Simulation summary

Tersoff (force field) gives ZnO (zinc(II) oxide) in F-43m, no. 216 (-1% biaxial strain in the (111) plane) a strain energy of 1.645 meV per atom and an average in-plane stress (σxx + σyy)/2 (tensile > 0) of -2.258 GPa.
PET-OMat-S+D3(BJ) (machine-learned potential) predicts that Al3PAs2 in P3m1 (-2% biaxial strain in the (10-10) plane) has a strain energy of 8.349 meV per atom and an average in-plane stress (σxx + σyy)/2 (tensile > 0) of -3.099 GPa.
GFN1-xTB (tight binding) predicts that Nb (niobium metal) (-3% uniaxial strain along [110]) has a strain energy of 4.900 meV per atom and an axial stress under uniaxial loading (tensile positive) of -3.145 GPa.
EAM (force field) predicts that B2 MgAg in Pm-3m, no. 221 (+3% biaxial strain in the (001) plane) has a strain energy of -0.027 meV per atom and an average in-plane stress (σxx + σyy)/2 (tensile > 0) of 0.162 GPa.
PET-MAD-S 1.6 (machine-learned potential) predicts that fluorite-type LaH2 in Fm-3m (+1% biaxial strain in the (001) plane, other dimensions held) has a strain energy of 1.018 meV per atom and an average in-plane stress (σxx + σyy)/2 (tensile > 0) of 1.083 GPa.
WC gives MgZnO2 in P4/mmm (+2.4% biaxial strain in the (110) plane, other dimensions held) a strain energy of 12.15 meV per atom and an average in-plane stress (σxx + σyy)/2 (tensile > 0) of 7.884 GPa.
PBE+D3 gives zinc-blende boron arsenide (+2.25% biaxial strain in the (001) plane) a strain energy of 12.45 meV per atom and an average in-plane stress (σxx + σyy)/2 (tensile > 0) of 6.263 GPa.
EAM (force field) predicts that Ti2Ag in I4/mmm, no. 139 (+3% biaxial strain in the (001) plane, other dimensions held) has a strain energy of 19.43 meV per atom and an average in-plane stress (σxx + σyy)/2 (tensile > 0) of 5.433 GPa.
GFN1-xTB (tight binding) predicts that C (carbon) in Fd-3m, no. 227 (+0.8% biaxial strain in the (001) plane) has a strain energy of 2.625 meV per atom and an average in-plane stress (σxx + σyy)/2 (tensile > 0) of 9.348 GPa.
PET-OMat-S (machine-learned potential) predicts that ScInN2 in R-3m, no. 166 (+1.2% biaxial strain in the (0001) plane) has a strain energy of 4.332 meV per atom and an average in-plane stress (σxx + σyy)/2 (tensile > 0) of 4.684 GPa.